Calculations on SrCa₂NSb (space group P4/mmm, #123) with WC yield a formation energy of -1.09 eV/atom.
Calculations on Na₂SrThCl₈ (space group P2/m, #10) with r2SCAN+rVV10 yield a formation energy of -2.45 eV/atom.